- Zr6Ge2B (P-62m, no. 189): DFT-r2SCAN average net Bader charge per Zr atom 0.98 e, average net Bader charge per Ge atom -1.89 e, average net Bader charge per B atom -2.08 e
- Cu2MgGeTe4 (I-42m): TASK calculated direct–fundamental bandgap difference (TASK) 0.09 eV
- TlCdBr3 (Pnma): r²SCAN+rVV10 E_form -1.03 eV/atom
- Si2SnGe (Cc), +2% uniaxial strain along [001]: DFT-HSE06 unit-cell parameter a 8.188 Å, unit-cell edge length b 8.133 Å, cell length c 7.167 Å, ρ_calc 4.243 g/cm3, avg. NN distance rNN 2.440 Å, minimum distance from Ge to its nearest neighbors 2.416 Å
- Hf3InC (Cmcm, no. 63): DFT-r2SCAN ε2 at 3 eV excluding the intraband (Drude) term 11, ε2 at 5 eV excluding the intraband (Drude) term 8.3
- CaNiO(AsO4) (P2_12_12_1, no. 19): r²SCAN+U effective hole mass parallel to a 2.2 m_e
- Ag2GaBS4 (I-4, no. 82): DFT-r2SCAN Δa/a0 in percent at a ΔV/V0 of 1% 0.27, percentage change in lattice constant c for a volume change of 1% 0.46
- Pd3P2Se6S2 (P-3m1, no. 164), absolute temperature 600 K: r²SCAN+rVV10 lattice thermal conductivity along the a axis within a single 100 nm grain 0.73 W m⁻¹ K⁻¹, intragrain lattice thermal conductivity along b for a grain size of 100 nm 0.73 W m⁻¹ K⁻¹, κL along c in a single 100 nm grain 0.55 W m⁻¹ K⁻¹
- Cu3CrS4 (P-43m, no. 215): r²SCAN + spin-orbit coupling magnetization due to electron spin 0.07 T
- ordered Mg0.25Cd0.75S0.75Se0.25 (P3m1, no. 156), +2.4% (0001) biaxial strain, out-of-plane dimension fixed: DFT-r2SCAN static εr 9.0
- C30H28B2N2O4 (P-1, no. 2): r²SCAN+rVV10 C44 6.9 GPa, C55 8.6 GPa, C66 6.5 GPa, C14 -0.4 GPa, C15 2.4 GPa, C16 -3.8 GPa
- Sr2Cu7O9 (P4_2/mmc, no. 131): DFT-HSE06 E_form -1.11 eV/atom
- LiCoPO4 (lithium cobalt phosphate) (C2/c, no. 15), absolute temperature 600 K: r²SCAN+U κph 3.8 W m⁻¹ K⁻¹, kL (no isotope scattering) 3.8 W m⁻¹ K⁻¹, lattice contribution to the thermal conductivity with 100 nm grains 3.3 W m⁻¹ K⁻¹, phonon thermal diffusivity Dph 1.0 mm²/s, volumetric heat capacity at constant volume 3.71 MJ/(m³ K), heat-capacity-weighted anharmonic linewidth (% of frequency) 7.6
- orthorhombic lanthanum yttrium oxide (Pnma, no. 62), O self-interstitial: r²SCAN with HSE06 band edges (remark: further charges may be stable) E(0/2-) - E_VBM 2.18 eV, E_CBM - E(0/2-) 4.13 eV
- Mn3Ga2Si (Cmmm, no. 65), constrained to the Mn3Al2Si lattice: DFT-PBEsol net magnetization 1.02 μB/atom
- AgMnSnS4 (Imma, no. 74): r²SCAN + spin-orbit coupling magneto-crystalline anisotropy energy density K_MCA 0.49 MJ/m³, magnetic anisotropy ΔE 0.45 meV per magnetic atom